compound	space group	theory	absorptive part ε2 of the interband dielectric function averaged from 800 to 2500 nm
ZnIrLa₂	Amm2, no. 38	r²SCAN	38
MnP-type platinum monogermanide	Pnma, no. 62	r²SCAN	26
Al₈NiZr₂	P4/mmm, no. 123	r²SCAN	38
SmCr2Si2	I4/mmm	r²SCAN	19